DFT (r2SCAN) gives a substitutional Si impurity (Ga or In site) at the In0.5Ga0.5As/InP(001) interface (1.43×10¹⁴ per cm²) (remark: another sort of site lies lower) an energy to transfer the dopant from the In0.5Ga0.5As interior to the interface of 0.03 eV.
DFT (r2SCAN) predicts that substitutional Co on the Ni site at the NiSi2(111)/Si(111) interface, type B orientation (1.95×10¹⁴ per cm²) (remark: an idealized interface; this method failed its lab check) has an energy to transfer the dopant from the NiSi2 interior to the interface of 0.77 eV.
DFT (r2SCAN) gives the Br interstitial at the interface between Si0.75Ge0.25 and the Si(001) substrate (1.69×10¹⁴ per cm²) (remark: the alloy is an ordered stand-in) an impurity energy at the interface relative to the Si interior of -0.18 eV, an energy to transfer the dopant from the Si0.75Ge0.25 interior to the interface of 0.02 eV and an E(impurity in Si0.75Ge0.25) − E(impurity in Si) of -0.20 eV.
DFT (r2SCAN) predicts that P_Ge or P_Si substitutional defect at the PtSi(110)/Si0.5Ge0.5(111) interface (1.25×10¹⁴ per cm²) (remark: the reference site may not be converged; a lone dopant may differ; an idealized interface; this method failed its lab check) has an energy to transfer the dopant from the Si0.5Ge0.5 interior to the interface of -1.18 eV, an energy to transfer the dopant from the PtSi interior to the interface of -1.86 eV and an impurity energy difference (PtSi bulk minus Si0.5Ge0.5 bulk) of 0.67 eV.